Computed values

Formula	Symmetry	Method	Cell volume V (24 atoms) [Å³]
cubic UPt₄Ag	F-43m	r2SCAN	420.6